| crystal | symmetry | system | functional | remark | result |
|---|---|---|---|---|---|
| CsRbLiI3 | Cmcm | - | r²SCAN+rVV10 | - | quadrupole coupling size (Rb) 3.37 MHz; highest NQR line (Rb) 1.73 MHz; field gradient Vzz (Li) 0.00 ×10²¹ V/m² |
| Nb2BaK2O7 | I4/mmm | - | r²SCAN shifted to the HSE06 gap | - | onset of direct absorption at 1 per μm 4.06 eV; computed onset above band gap 1.20 eV; onset of direct absorption at 10 per μm 4.15 eV; direct absorption at 589 nm 0.00 per μm; efficiency of an ideal solar cell 0.5 μm thick by direct absorption 0.3 % |
| CuGd4LiO8 | Cmmm | - | hybrid DFT (HSE06) | - | computed least direct gap 2.33 eV; computed band gap with spin-orbit coupling 1.92 eV |
| TaSnSe2 | C2 | - | DFT (r2SCAN) | - | states at the Fermi level per eV per atom of its element (Sn 5s) 0.073; states at the Fermi level per eV per atom of its element (Sn 5p) 0.38; states at the Fermi level per eV per atom of its element (Ta 5d) 0.62; states at the Fermi level per eV per atom of its element (Se 4p) 0.13 |
| GaZn2Mn | P4/mmm | - | DFT (r2SCAN) | - | absorption of a small sphere in water (400 to 700 nm) 18 μm²/μm³; absorption of a small sphere in water (700 to 1350 nm) 5.1 μm²/μm³ |
| VAgK2S4 | Fddd | - | r²SCAN+D3 | - | computed band gap 1.54 eV |
| CuZrSiAs | P4/nmm | - | DFT (r2SCAN) | - | formation energy -0.68 eV per atom |
| NaKSi2O5 | P21/c | - | DFT (r2SCAN) | - | rms displacement along one axis at 0 K (K) 0.064 Å; rms displacement along one axis at 0 K (Na) 0.064 Å; rms displacement along one axis at 0 K (Si) 0.043 Å; rms displacement along one axis at 0 K (O) 0.061 Å |
| cesium hexachlorouranate(IV) | P-3m1 | - | r²SCAN+U | - | electron effective mass 14.00 electron masses |
| Im-3m Li(100) on Cmcm Al2TiO5(011) | - | - | r²SCAN+rVV10 with HSE06 band edges | this method failed a lab check: a barrier's change between two metals on one substrate | electron barrier 0.387 eV; hole barrier 4.34 eV |
| CsEu(SeO4)2 | R-3 | - | r²SCAN shifted to the HSE06 gap | - | refractive index at 589 nm (across c) 1.65; refractive index at 589 nm (along c) 1.68 |
| Ca3Au4Zn2Sn2 | P-3m1 | - | DFT (r2SCAN) | - | wavelength (dip in reflectance) 470 nm; reflectance (dip in reflectance) 49 % |
| MoTaBa2O6 | Fm-3m | H interstitial (H_i) | DFT (r2SCAN) | - | volume that one added H atom takes up 5.8 Å³; change of the cell's net moment with one H atom added 0.17 μB |
| vanadium monosulfide | Pnma | - | LDA (VWN) | - | density of states within about 0.2 eV of the Fermi level 0.948 states/eV per atom |
| As2SeS2 | P21/c | interstitial Se | r²SCAN+rVV10 with HSE06 band edges | further charges may be stable | unpaired electrons (charge +2) 0.00; unpaired electrons (charge +1) 1; unpaired electrons (charge 0) 0.00 |
| CaAuScSe3 | P21/m | holes | HSE06 + SOC | - | Seebeck coefficient at 300 K (doping 1e+18 per cm³) 367 μV/K; Seebeck coefficient at 300 K (doping 1e+19 per cm³) 231 μV/K; Seebeck coefficient at 300 K (doping 1e+20 per cm³) 81 μV/K |
| Zn8Cu6Ge | R-3 | - | DFT (r2SCAN) | - | width of hyperbolic range 0.00 eV; mean interband ε2 from 800 to 2500 nm 44 |
| CsCl-type GdCd | Pm-3m | (110) surface, ending in GdCd over GdCd | DFT (r2SCAN) | - | work function 3.49 eV |
| VMgCuO4 | Cmcm | - | r²SCAN + SOC | The undoped crystal's own electrons and holes change the coefficient by 10 μV/K or more up to 10¹⁸ per cm³ at 900 K, and the second set's often at heavier doping and lower temperature too. Those values hang on the gap, and on giving electrons and holes the same relaxation time. r2SCAN usually makes a gap too narrow. HSE06 gives these bands a gap of 2.62 eV | undoped Seebeck coefficient (600 K) 373 μV/K; undoped Seebeck coefficient (900 K) 255 μV/K |
| Ga3AgPt4Y2 | P-4m2 | - | DFT (r2SCAN) | - | mean Bader charge (Y) 1.86 e; mean Bader charge (Pt) -1.21 e; mean Bader charge (Ag) -0.15 e; mean Bader charge (Ga) 0.42 e |
| SrCaB4C4 | I422 | - | PET-MAD-S 1.6 (machine-learned potential) | - | shear modulus (Hill average) 95.00 GPa; Young's modulus (Hill average) 231.1 GPa; highest zone-centre vibration of the computed cell 1288 cm⁻¹; energy of mixing from CaB2C2 and SrB2C2 in the I4/mcm structure 11.63 meV/atom; Poisson's ratio (Hill average) 0.216; longitudinal speed of sound in a polycrystal 9.016 km/s |
| Cu2Ta3 | I4/mmm | - | DFT (r2SCAN) | - | lattice constant a 3.259 Å; lattice constant c 14.65 Å; density 14.29 g/cm³; mean distance to the nearest neighbour 2.677 Å |
| Zr4InN3 | P63/mmc | - | DFT (r2SCAN) | - | magnetic moment 0.00 μB per atom |
| SrYAuSeTe2 | Cmcm | - | DFT (PBEsol) | - | bulk modulus 49 GPa |
| NdPdAs | P63/mmc | - | DFT (r2SCAN) | - | plasma frequency 1.99 eV; rms Fermi velocity 3.35 ×10⁵ m/s; resistivity times mean free path 52.5 ×10⁻¹⁶ Ω m²; lowest plasma frequency 1.20 eV; highest plasma frequency 2.28 eV; resistivity times mean free path along best axis 41.6 ×10⁻¹⁶ Ω m² |
| NbRhIr2 | P4/mmm | on the lattice of NbRhCo2 | DFT (PBEsol) | - | lowest optical phonon at the zone centre (negative if imaginary) 193.6 cm⁻¹; resistivity from phonons at 300 K (in the basal plane) 3.844 μΩ cm; resistivity from phonons at 300 K (along c) 4.171 μΩ cm; electron-phonon coupling constant λ 0.172; electrons' mean free path at 300 K 28.57 nm |
| MnLiKN2 | C2/m | - | DFT (r2SCAN) | - | mean spins with what they induce (Mn) 2.3 μB |
| non-crystalline germanium-silicon-selenium-sulfur (29 at.% Ge, 10 at.% Si, 20.7 at.% Se and 40.3 at.% S) | - | - | hybrid DFT (HSE06) | a learned potential made the glass | computed gap without tail states 2.570 eV |
| MgRuGe4 | I4/mcm | - | DFT (r2SCAN) | - | elastic constant (C11) 238 GPa; elastic constant (C12) 42.9 GPa; elastic constant (C13) 38.5 GPa; elastic constant (C33) 144 GPa; elastic constant (C44) 66.4 GPa; elastic constant (C66) 83.0 GPa |
| RhMn2Si | I-4m2 | - | DFT (r2SCAN) | - | density 7.59 g/cm³; energy above competing phases 72 meV/atom; cohesive energy 4.63 eV/atom; states at Fermi level 0.51 per eV per atom |
| CdIn2CrCl6 | I4/m | - | r²SCAN+U+rVV10 shifted to the HSE06 gap | - | computed onset above band gap 0.36 eV; onset of direct absorption at 10 per μm 3.16 eV; direct absorption at 589 nm 0.00 per μm; efficiency of an ideal solar cell 0.5 μm thick by direct absorption 4.4 % |
| Ba5In4Te4S7 | Imm2 | - | HSEsol | - | formation energy -1.50 eV per atom |